Computed values

r²SCAN+rVV10 run on BaCO3 (barium carbonate) in R3m finished: unit cell volume (hexagonal axes) = 216.3 Å³, number of formula units Z = 3
DFT-PBEsol run on half-Heusler TiCoAs finished: unit cell volume (12 atoms) = 169.8 Å³
PET-MAD-S 1.6 (machine-learned potential) run on B3PAs2 in Imm2 finished: unit cell volume (12 atoms) = 155.6 Å³
EAM (force field) run on Mo-Al compound MoAl2 in P4/mmm finished: unit cell volume (3 atoms) = 65.92 Å³
DFT-r2SCAN run on molybdenum nickel iridium silicide MoNiIrSi2 in Pnma finished: unit cell volume (Z = 4) = 258.2 Å³
DFT-r2SCAN run on calcium cobalt ruthenium carbide CaCoRuC2 in I-4m2 finished: unit cell volume (Z = 2) = 128.2 Å³
DFT-r2SCAN run on magnesium zinc germanide MgZnGe in P4/nmm finished: unit cell volume = 107.6 Å³, number of atoms in the cell = 6, volume per atom = 17.94 Å³
DFT-r2SCAN run on Ba-Pd-Zn compound Ba3PdZn2 in C2/m finished: unit cell volume (Z = 4) = 840.5 Å³
MACE-MPA-0 (machine-learned potential) run on Ta-Zr-Ga compound TaZr3Ga2 in Fmm2 finished: unit cell volume (Z = 4) = 463.4 Å³, volume per atom = 19.31 Å³
DFT-r2SCAN run on Ga8N7Sb in I-42m finished: unit cell volume = 419.0 Å³, number of atoms in the cell = 32
DFT-PBEsol run on Ba-Cu-Al compound BaCuAl2 in R-3m finished: unit cell volume (hexagonal axes) = 286.4 Å³, number of atoms in the cell = 12
PET-OMat-S (machine-learned potential) run on InAl2Ga2Sb5 in Cc finished: unit cell volume = 1253 Å³, number of formula units Z = 4